DFT results

tetragonal Rh₂CoSb, (100) slab, 7.9 Å film; DFT (LDA); density of states within about 0.2 eV of the Fermi level: 1.540 states/eV per atom; spin polarisation near the Fermi level: -49.44 %; largest spin moment on one atom: 1.817 μB
tetragonal Ti₂CuAl₂ [I4mm], -1% biaxial strain in the (001) plane; DFT-r2SCAN; lattice constant a: 2.819 Å; lattice constant c: 18.69 Å; density: 4.767 g/cm³; mean distance to the nearest neighbour: 2.673 Å; shortest distance from Al to its first shell of neighbours: 2.524 Å; longest distance from Al to its first shell of neighbours: 2.839 Å
Ti5NbPt2 [P-4m2], (001) surface, ending in Nb over Ti2Pt and, on the other side, ending in Ti2Pt over Ti; DFT-r2SCAN; mean surface energy: 2.43 J/m²; mean tensile surface stress averaged over directions: 2.6 N/m
triclinic C₉H₁₁ClN₂O [P-1]; r2SCAN+rVV10; gap slope with pressure: -130 meV/GPa; theoretical gap slope with log volume: 1.67 eV; theoretical least direct gap slope with log volume: 1.60 eV; hydrostatic bulk modulus: 12.8 GPa
tetragonal Cs₂ZrI₅Br [I4mm]; r2SCAN+rVV10; theoretical least direct gap: 2.02 eV; theoretical band gap with spin-orbit coupling: 1.75 eV
LaYMn2Co2Sb4 [C222]; DFT-PBEsol; formation energy: -0.33 eV per atom
Pt(111) on BaO-ended BaSnO3(001) (cubic perovskite structure); r2SCAN+rVV10 (remark: this method failed a lab check: a work of adhesion's change between two substrates); work of separation: 0.87 J/m²; work of adhesion (at most twice the metal's surface energy): 0.87 J/m²; contact angle: 126 degrees
amorphous B₁₃Fe₆₇Nb₂₀; DFT-r2SCAN (remark: a learned potential made the glass; this method failed its lab check); vibrational thermal conductivity at 300 K: 0.79 W/(m K)
orthorhombic SrAg₂AuIn [Imm2]; DFT-r2SCAN; states at the Fermi level: 0.32 per eV per atom
monoclinic BiTeSe₄ [P2/m]; r2SCAN+rVV10; net magnetic moment: 0.00 μB per atom
Sr5CaAl2O8F2 [Fmm2], S on F's site; r2SCAN with HSE06 band edges (remark: further charges may be stable); emission width at 300 K (electron capture at charge 0): 0.69 eV
cubic antiperovskite Ba₃BiN; r2SCAN+rVV10; hydrostatic bulk modulus: 41.2 GPa